DFT results

1. monoclinic IrSeSO₈ [Cm, #8]: MACE-MPA-0+D3(BJ) (machine-learned potential) volume 15.2 Å³/atom
2. orthorhombic Sc-Ir-Ga compound Sc₄IrGa₃ [Pmm2, #25]: r2SCAN volume 19.1 Å³/atom
3. monoclinic CuAu₂GeP₂ [Cc, #9]: r²SCAN+rVV10 volume 19.3 Å³/atom
4. monoclinic Fe-Ni-Rh compound Fe₂Ni₈Rh [C2/m, #12]: r2SCAN volume 11.1 Å³/atom